Calculated properties

Q: What does DFT (r2SCAN) give for monoclinic Ba$_{2}$CaMgCd$_{2}$Sb$_{2}$As$_{2}$ (space group Cm)?
A: The volume of the unit cell (20 atoms) is 598.2 Å³.

Task: estimate the DFT (r2SCAN) result for cubic Hf$_{3}$Co$_{8}$Ni$_{12}$B$_{6}$ (space group Fm-3m).
Answer: cell volume V 1180 Å³ and number of formula units Z 4

Task: estimate the DFT (PBE) result for alpha-Ca.
Answer: cell volume V (4 atoms) 163.5 Å³

Task: estimate the r²SCAN+rVV10 result for trigonal Sr$_{3}$As$_{2}$ (space group P-3m1).
Answer: unit cell volume (Z = 1) 161.8 Å³

Q: What does DFT (r2SCAN) give for PbPuO5 (space group C2/c)?
A: The cell volume is 487.2 Å³ and the number of atoms in the cell is 28.

Q: What does DFT (PBE) give for TaVC2 (space group P3m1)?
A: The unit cell volume is 151.1 Å³ and the number of formula units Z is 3.

Q: What does BLYP give for tetragonal LiO (space group P4$_{2}$/mmc)?
A: The cell volume V (4 atoms) is 45.64 Å³.

Q: What does PET-OMat-S (machine-learned potential) give for MgTe (space group Fm-3m)?
A: The unit cell volume is 213.0 Å³, the number of formula units Z is 4 and the volume per atom is 26.63 Å³.

Q: What does DFT (PBE) give for SiGe (space group P63/mmc)?
A: The conventional cell volume is 73.33 Å³, the number of formula units Z is 2 and the volume per atom is 18.33 Å³.

Task: estimate the MACE-MPA-0 (machine-learned potential) result for orthorhombic In$_{3}$P$_{2}$As (space group Imm2).
Answer: cell volume 330.8 Å³, number of atoms in the cell 12 and volume per atom 27.57 Å³

Task: estimate the MACE-MPA-0 (machine-learned potential) result for SiO2 (space group Cc).
Answer: cell volume V 380.0 Å³, number of formula units Z 8 and volume per atom 15.83 Å³

Task: estimate the PET-OMat-S+D3(BJ) (machine-learned potential) result for monoclinic CH$_{7}$P$_{7}$O$_{4}$ (space group Pc).
Answer: cell volume (Z = 2) 535.3 Å³

Task: estimate the DFT (PBEsol) result for cubic Ca$_{2}$ZrSnO$_{6}$ (space group Fm-3m).
Answer: conventional cell volume 535.4 Å³ and number of atoms in the cell 40

Q: What does DFT (r2SCAN) give for tetragonal Co$_{2}$AuBe$_{2}$ (space group I4/mmm)?
A: The conventional cell volume is 108.6 Å³ and the number of atoms in the cell is 10.

Q: What does DFT (r2SCAN) give for monoclinic HfZr$_{2}$Fe$_{7}$Co$_{2}$ (space group C2)?
A: The unit cell volume is 337.0 Å³, the number of formula units Z is 2 and the volume per atom is 14.04 Å³.

Q: What does r²SCAN+rVV10 give for cubic BiPtBr (space group P2$_{1}$3)?
A: The unit-cell volume is 304.8 Å³ and the number of formula units Z is 4.